Simulation summary

KAu (potassium auride) (P213) by r²SCAN -> magnetic moment per formula unit 0.00 μB
CsAgHfTe3 (Cmcm) by r2SCAN+rVV10 -> magnetic moment per formula unit 0.00 μB
Gd4PdCd (F-43m) by r²SCAN -> magnetic moment per formula unit 0.1 μB
RuCu4Au4 (I4/mmm) by r²SCAN (remark: another spin order may be lower) -> magnetic moment per formula unit 1.55 μB
Mo4CoGaSe7S (R3m) by r²SCAN (remark: another spin order may be lower) -> magnetic moment per formula unit 2.00 μB
LuAl7Te16O44 (P1) by r2SCANh -> magnetic moment per formula unit 0.00 μB
Gd3Pt3Ga8 (Immm) by PBE+U (remark: another spin order may be lower) -> magnetic moment per formula unit 21.45 μB
Sr4LaSe5 (I4/mmm) by r²SCAN -> magnetic moment per formula unit 0.00 μB
Ca2AsVO6 (I4/m) by PBE (remark: another spin order may be lower) -> magnetic moment per formula unit 1.99 μB
ZnMnAs (P4/nmm) by PBE -> magnetic moment per formula unit 0.00 μB
PbTiO3 (lead titanium oxide) (Pm-3m) by LDA -> magnetic moment per formula unit 0.00 μB
CaGe8 (P63mc) by r²SCAN -> magnetic moment per formula unit 0.00 μB
MnSi4P5 (P1) by r²SCAN -> magnetic moment per formula unit 0.00 μB
Cu2Nb4O11 (P1) by r²SCAN -> magnetic moment per formula unit 0.00 μB
CaMnPH (P63mc) by PBEsol+SOC (remark: not the ground state) -> magnetic moment per formula unit 3.60 μB
CuHgS4 (P-4) by r2SCAN+rVV10 -> magnetic moment per formula unit 0.00 μB